SnSe (tin(II) selenide) (R3̄m, No. 166) by r²SCAN+rVV10 => unit cell volume (hexagonal axes, 12 atoms) 348.7 Å³, volume per atom 29.06 Å³